Simulation summary

r2SCAN+rVV10 gives Ra4Hf3S10 in I4/mmm a formation energy per atom of -2.17 eV per atom.

LDA predicts that L12 Mn3Ge has a total magnetic moment per atom of 1.16 Bohr magnetons per atom. Experiment gives Mn3Ge (D0_22, I4/mmm) a saturation moment per atom of 0.23 μB (298 K, composition Mn3.4Ge).

r2SCAN+rVV10 gives Tl3IBr2 in P-3m1 a volume per atom of 37.8 A^3/atom.

r²SCAN predicts that Sr3YAlNb4SiO14 in P2_1 has a high-frequency dielectric constant ε_∞ (r2SCAN) of 5.77.

r²SCAN predicts that ScMgZrZn in P4mm has a saturation magnetic polarisation J_s of 0.065 T and a P(E_F) of -11 %.

HSE06 + SOC predicts that electron carriers in Na6Ge2S7 in C2/c has a maximum power factor divided by relaxation time at 300 K of 2.4 ×10¹⁰ W/(m K² s) and a maximum power factor divided by relaxation time at 600 K of 5.4 ×10¹⁰ W/(m K² s).

r²SCAN predicts that ScHfNi2 in Fm-3m has a Sc 3d orbital occupancy per atom of 1.9, a normalized first moment of the occupied Sc 3d projected density of states about E_F of -2.49 eV, a Hf 5d orbital occupancy per atom of 3.2, a normalized first moment of the occupied Hf 5d projected density of states about E_F of -2.62 eV, a Ni 3d orbital occupancy per atom of 8.8 and a normalized first moment of the occupied Ni 3d projected density of states about E_F of -2.29 eV.

r²SCAN gives LaCu4Si3 in P4/mmm an ε″ (interband, 3 eV) of 14 and an ε″ (interband, 5 eV) of 8.1.